According to r2SCAN meta-GGA, FrClF₃ [I4/mmm, no. 139] has a ΔEf of -1.63 eV/atom.